First-principles data

[r2SCAN] Cs2Ba4Ag2Au21 (space group C2/m): cell volume V (Z = 2) = 1432 Å³
[HSE06] CsTl4Al5Ge5O20 (space group P-4): volume of the unit cell (Z = 2) = 1326 Å³
[PBE0] InVO4 (indium vanadate) (space group Cmcm, #63): unit cell volume (24 atoms) = 326.6 Å³
[PET-OMat-S (machine-learned potential)] Hg2GeSiP4 (space group I-4, #82): unit cell volume = 358.9 Å³, number of formula units Z = 2
[SCAN] cubic potassium antimonide: unit cell volume (16 atoms) = 600.6 Å³, volume per atom = 37.54 Å³
[rev-vdW-DF2] CsRb2KH4 (space group P4/mmm): volume of the unit cell (8 atoms) = 206.3 Å³
[HSE06] BaSbO2Cl (space group Cmcm): volume of the conventional unit cell (20 atoms) = 422.8 Å³
[PBE] magnesium cadmium zinc sulfide (MgCdZn2S4) (space group P3m1, #156): cell volume (8 atoms) = 178.9 Å³, volume per atom = 22.36 Å³